Calculated properties

With r2SCAN+rVV10, we obtain for Ti2SiAsTe2 in P-4m2 a K0 of 52 GPa. Calculations on BaRhIrSn2 in P4/nmm with r2SCAN yield a K0 of 99 GPa. Calculations on Ca3Ni6Ge2 in Im-3m with r2SCAN yield a K0 of 95 GPa. With PET-OMat-S (machine-learned potential), we obtain for Ti4MoIr3 in I4/mmm a K0 of 210 GPa.